DFT (r2SCAN) gives monoclinic AgAsCeO$_5$ [C2/c] a m$_h$ at 10° to [001] of 3.7 m_0, a m$_h$ at 10° to the (100) plane normal of 12 m_0 and a b-axis hole effective mass of 16 m_0. r2SCAN+rVV10 gives triclinic C$_{20}$H$_{16}$N$_{14}$Ni [P-1] a hole effective mass along a of 26 m_0. r2SCAN+rVV10 predicts that rhombohedral MnPt$_3$Se$_8$ [R-3m] has a hole eff. mass (ab plane) of 1.7 m_0 and an effective mass of holes in the c direction of 0.48 m_0. r2SCAN+rVV10 predicts that CsMnSe2 [Immm] has a hole effective mass along a of 3.4 m_0, an effective mass of holes in the c direction of 14 m_0 and a b-axis hole effective mass of 23 m_0. r2SCAN+rVV10 predicts that Rb2BaMgCl6 [P21/c] has a b-axis hole effective mass of 12 m_0, a hole eff. mass (2° from a) of 16 m_0 and a hole eff. mass (2° from ab-plane normal) of 23 m_0. r2SCAN+rVV10 gives triclinic C$_{18}$H$_{14}$Cl$_2$OTi [P-1] a hole eff. mass (7° from a) of 6.5 m_0 and an effective hole mass along a direction 10 degrees from the crystallographic b axis of 31 m_0. r2SCAN+rVV10 predicts that rhombohedral HoNaSe$_2$ [R-3m] has a hole eff. mass (ab plane) of 0.53 m_0 and an effective mass of holes in the c direction of 2.9 m_0. r2SCAN+rVV10 gives orthorhombic CuFrPuS$_3$ [Cmcm] an effective mass of holes in the c direction of 0.97 m_0, a hole effective mass along a of 5.4 m_0 and a b-axis hole effective mass of 28 m_0.